First-principles data

Be₂IrRh in Fm-3m, no. 225 | DFT (r2SCAN) | density ρ: 12.17 g/cm3 | energy above the lowest-energy combination of other phases: 2 meV atom⁻¹ | crystal binding energy relative to isolated atoms: 5.65 eV per atom | DOS at the Fermi level: 0.64 per eV per atom
VLi₄F₇ in F-43m, no. 216 | r2SCAN+U | density ρ: 2.48 g/cm3 | energy above the lowest-energy combination of other phases: 28 meV atom⁻¹
NbMgNa₃O₅ in P-1, no. 2 | DFT (r2SCAN) | density ρ: 3.91 g/cm3
Fe₄O₅ in Cmcm, no. 63 | r2SCAN+U | density ρ: 5.55 g/cm3 | energy above the lowest-energy combination of other phases: 67 meV atom⁻¹
Cd₃Po₂S in Imm2, no. 44 | DFT (r2SCAN) | density ρ: 6.50 g/cm3 | energy above the lowest-energy combination of other phases: 33 meV atom⁻¹ | crystal binding energy relative to isolated atoms: 2.23 eV per atom | DOS at the Fermi level: 0.00 per eV per atom
Au₃TlSe₂ in R-3m, no. 166 | r2SCAN+rVV10 | density ρ: 9.21 g/cm3 | crystal binding energy relative to isolated atoms: 3.31 eV per atom
LiSO3F in C2/m | DFT (r2SCAN) | density ρ: 2.26 g/cm3 | energy above the lowest-energy combination of other phases: -35 meV atom⁻¹ | crystal binding energy relative to isolated atoms: 4.25 eV per atom
YMgIn in P-62m | DFT (r2SCAN) | density ρ: 4.97 g/cm3 | energy above the lowest-energy combination of other phases: -84 meV atom⁻¹ | crystal binding energy relative to isolated atoms: 3.27 eV per atom | DOS at the Fermi level: 0.13 per eV per atom
BaZrSe3 in Pm-3m | r2SCAN+rVV10 | density ρ: 5.38 g/cm3 | crystal binding energy relative to isolated atoms: 5.13 eV per atom
CdCs₂F₄ in I4/mmm, no. 139 | DFT (r2SCAN) | density ρ: 5.10 g/cm3 | energy above the lowest-energy combination of other phases: -8 meV atom⁻¹ | crystal binding energy relative to isolated atoms: 3.63 eV per atom
2H-TaTe₂ | optB86b-vdW | density ρ: 9.15 g/cm3 | energy above the lowest-energy combination of other phases: 37 meV atom⁻¹ | DOS at the Fermi level: 0.90 per eV per atom [expt.: TaTe2 (monoclinic, C2/m): density = 9.16 g/cm³]
Eu3AuO6 in P-1 | DFT (r2SCAN) | density ρ: 8.72 g/cm3 | energy above the lowest-energy combination of other phases: -18 meV atom⁻¹ | crystal binding energy relative to isolated atoms: 5.17 eV per atom
ZnTl₂Br₄ in P4₂/mcm, no. 132 | r2SCAN+rVV10 | density ρ: 6.09 g/cm3 | crystal binding energy relative to isolated atoms: 2.73 eV per atom
Li2Be3GeN4 in P-3m1 | DFT (r2SCAN) | density ρ: 3.30 g/cm3 | energy above the lowest-energy combination of other phases: 6 meV atom⁻¹ | crystal binding energy relative to isolated atoms: 4.66 eV per atom
FrLaO2 in I-42d | DFT (r2SCAN) | density ρ: 6.04 g/cm3 | energy above the lowest-energy combination of other phases: 79 meV atom⁻¹
CuBaCsF₅ in C2/c, no. 15 | DFT (r2SCAN) | density ρ: 4.07 g/cm3 | energy above the lowest-energy combination of other phases: 134 meV atom⁻¹ | crystal binding energy relative to isolated atoms: 4.29 eV per atom
CeB₆ in Pm-3m, no. 221 | DFT (r2SCAN) | density ρ: 4.84 g/cm3 | energy above the lowest-energy combination of other phases: -75 meV atom⁻¹ | crystal binding energy relative to isolated atoms: 6.46 eV per atom [expt.: density = 4.69 g/cm³ (288 K)]
MgKRb₂Cl₅ in P4/mmm, no. 123 | r2SCAN+rVV10 | density ρ: 2.58 g/cm3 | energy above the lowest-energy combination of other phases: 22 meV atom⁻¹ | crystal binding energy relative to isolated atoms: 3.50 eV per atom
Hg3Te2Cl2 in I213 | r2SCAN+rVV10 | density ρ: 7.63 g/cm3 | energy above the lowest-energy combination of other phases: -59 meV atom⁻¹ | crystal binding energy relative to isolated atoms: 1.96 eV per atom [expt.: density = 7.12 g/cm³ (powder)]
ZrKS₂ in R-3m, no. 166 | r2SCAN+rVV10 | density ρ: 3.64 g/cm3 | energy above the lowest-energy combination of other phases: -1 meV atom⁻¹ | crystal binding energy relative to isolated atoms: 5.05 eV per atom | DOS at the Fermi level: 0.40 per eV per atom
NiSe in P4/nmm, no. 129 | DFT (r2SCAN) | density ρ: 6.16 g/cm3 | energy above the lowest-energy combination of other phases: 76 meV atom⁻¹ | crystal binding energy relative to isolated atoms: 3.86 eV per atom | DOS at the Fermi level: 0.56 per eV per atom [expt.: NiSe (phase not stated): density = 7.2 g/cm³ (300 K), cohesive energy = 728 kJ/mol (heats of formation)]
CoZrH₃ in Cmcm, no. 63 | DFT-PBE | density ρ: 6.41 g/cm3 | energy above the lowest-energy combination of other phases: -58 meV atom⁻¹ | crystal binding energy relative to isolated atoms: 4.02 eV per atom | DOS at the Fermi level: 0.37 per eV per atom [expt.: density = 6.5 g/cm³]
Na₂Ca(OH)₂S·6H₂O in P4mm, no. 99 | r2SCAN+rVV10 | density ρ: 1.88 g/cm3 | energy above the lowest-energy combination of other phases: 65 meV atom⁻¹ | crystal binding energy relative to isolated atoms: 3.66 eV per atom
AlAu₂Mg in Fm-3m, no. 225 | DFT (r2SCAN) | density ρ: 11.10 g/cm3 | energy above the lowest-energy combination of other phases: 47 meV atom⁻¹ | crystal binding energy relative to isolated atoms: 3.52 eV per atom | DOS at the Fermi level: 0.25 per eV per atom
Fe₆MgP₄ in P-6m2, no. 187 | DFT (r2SCAN) | density ρ: 6.02 g/cm3 | crystal binding energy relative to isolated atoms: 4.30 eV per atom | DOS at the Fermi level: 0.467 per eV per atom
TiMgLu₂O₆ in C2/m, no. 12 | DFT (r2SCAN) | density ρ: 8.00 g/cm3 | energy above the lowest-energy combination of other phases: 90 meV atom⁻¹ | crystal binding energy relative to isolated atoms: 6.68 eV per atom
CoFe₃Sc₂ in R-3m, no. 166 | DFT-PBE | density ρ: 6.18 g/cm3 | energy above the lowest-energy combination of other phases: -3 meV atom⁻¹ | crystal binding energy relative to isolated atoms: 4.97 eV per atom | DOS at the Fermi level: 0.68 per eV per atom
tetragonal CdP₂ | DFT (r2SCAN) | density ρ: 4.13 g/cm3 | energy above the lowest-energy combination of other phases: -46 meV atom⁻¹ | crystal binding energy relative to isolated atoms: 2.82 eV per atom [expt.: CdP2 (α, Pna21): density = 4.18 g/cm³ (single crystal, X-ray)]
TlSr₂Na₂ in I4/mmm, no. 139 | DFT-PBEsol | density ρ: 3.76 g/cm3 | DOS at the Fermi level: 0.64 per eV per atom
RhAgRb₂I₆ in P-3m1, no. 164 | DFT-PBEsol | density ρ: 4.99 g/cm3
ZrRaLi₂S₄ in I-42m, no. 121 | DFT (r2SCAN) | density ρ: 3.79 g/cm3 | crystal binding energy relative to isolated atoms: 4.58 eV per atom
BiRhLa in F-43m, no. 216 | DFT (r2SCAN) | density ρ: 9.28 g/cm3 | crystal binding energy relative to isolated atoms: 4.70 eV per atom | DOS at the Fermi level: 1.854 per eV per atom